CrVO3 (R3c, no. 161), double counting: following, bands: r2scan, kelvin: 600, wavelength: 633 by r2SCAN+DMFT at 600 K with no U on the anions => DMFT-calculated reflectivity R at λ = 633 nm 22 %, DMFT absorption coefficient at 633 nm 12.9 per μm, optical absorption edge of the insulator at α = 5 μm⁻¹ from dynamical mean-field theory 0.7 eV, solar absorptance αs of the 200 nm insulating film (DMFT) 87 %